First-principles data

YCr4Al8 (space group I4/mmm) by DFT-r2SCAN → PDOS(E_F) of yttrium 4d orbitals per eV per atom of Y 0.42, PDOS(E_F) of chromium 3d orbitals per eV per atom of Cr 0.40, PDOS(E_F) of aluminum 3p orbitals per eV per atom of Al 0.14
In₃Ga₈Al₃ (space group No. 71) by DFT-r2SCAN → modulus of elasticity in shear 13.0 GPa, modulus of elasticity in tension 36.2 GPa, Poisson's ratio 0.39, crystal density 5.96 g cm⁻³, B 56.9 GPa